Calculated properties

[HSE06 + spin-orbit coupling] alpha-Zn2BaAs2, electron carriers: (PF/τ)_max (300 K) = 3.9 ×10¹⁰ W/(m K² s), (PF/τ)_max (900 K) = 23 ×10¹⁰ W/(m K² s)
[r2SCAN+rVV10] PuAg2Rb2S4 in No. 12: formation energy per atom = -1.23 eV/atom